DFT results

With DFT (r2SCAN), we obtain for a (10-11)-oriented Be<sub>3</sub>Mo surface (R-3m, No. 166) a surface energy of 3.1 J/m2.
With DFT-PBEsol, we obtain for a (001)-oriented AuZr<sub>8</sub> surface (I4/mmm, No. 139) (8.4 Å film) a surface energy of 1.6 J/m2.
Calculations on a (10-11)-oriented Rb<sub>2</sub>Te<sub>2</sub> surface (P-62m, No. 189) with r²SCAN+D3 yield a surface energy of 0.3 J/m2.
With r²SCAN+rVV10, we obtain for the (001) facet of bismoclite (BiOCl) a surface energy of 0.2 J/m2.
With DFT (r2SCAN), we obtain for a (100)-oriented CaO<sub>2</sub> surface (Pa-3, No. 205) a surface energy of 0.7 J/m2.
Calculations on a (100)-oriented Ga<sub>2</sub>CoF<sub>9</sub> surface (C2/m, No. 12) (terminated by a half-occupied layer of F over Ga) with r²SCAN+U yield a surface energy of 0.5 J/m2.
Calculations on a (10-10)-oriented W<sub>2</sub>Nb surface (P-3m1, No. 164) (7.8 Å film) with rev-vdW-DF2 yield a surface energy of 3.7 J/m2.
Calculations on a (213)-oriented Au<sub>3</sub>Pd surface (I4/mmm, No. 139) with RPBE yield a surface energy of 0.8 J/m2.
Calculations on the (011) surface of Y12MgCo5 (Immm) with DFT (r2SCAN) yield a surface energy of 1.1 J/m2.
With r²SCAN+rVV10, we obtain for a (110)-oriented zincblende ZnTe surface (terminated by ZnTe over ZnTe) a surface energy of 0.4 J/m2. Experiment gives the (110) surface of ZnTe (F-43m) a surface energy of 0.56 J/m² ((110) face, fracture energy, fracture experiments).
Calculations on a (01-11)-oriented Ga<sub>2</sub>Mn<sub>6</sub>Ba<sub>3</sub>KAs<sub>8</sub> surface (P-3m1, No. 164) with DFT (r2SCAN) yield a surface energy of 0.6 J/m2.
With DFT (r2SCAN), we obtain for a (21-30)-oriented hexagonal Al<sub>4</sub>SiC<sub>4</sub> surface (terminated by Al<sub>3</sub>C<sub>2</sub> over Al<sub>2</sub>Si<sub>2</sub>C<sub>4</sub>) a surface energy of 2.0 J/m2.
Calculations on the (001) surface of VGe2O6 (C2/c) (10.4 Å film) with CHGNet 0.3.0 (machine-learned potential) yield a surface energy of 0.8 J/m2.
Calculations on a (001)-oriented Pd<sub>3</sub>Si<sub>2</sub> surface (P2<sub>1</sub>/m, No. 11) with DFT (r2SCAN) yield a surface energy of 0.9 J/m2.
Calculations on a (11-20)-oriented ordered Ta<sub>0.5</sub>Nb<sub>0.5</sub>C surface (R3m, No. 160) (4.6 Å film) with PET-OMAD-S (machine-learned potential) yield a surface energy of 3.3 J/m2.
Calculations on the (11-20) surface of rhombohedral Fe6TbGe4 (R-3m) with DFT (r2SCAN) yield a surface energy of 1.5 J/m2.